Calculated properties

AFQMC on cohesion (against r2SCAN) gives Na2HgO2 (space group I4/mmm) a ΔE<sub>coh</sub> (AFQMC − DFT) of -0.03 eV/atom.
AFQMC on cohesion (against r2SCAN) predicts that Al<sub>3</sub>O<sub>3</sub>N (space group R-3m) has a ΔE<sub>coh</sub> (AFQMC − DFT) of 0.02 eV/atom.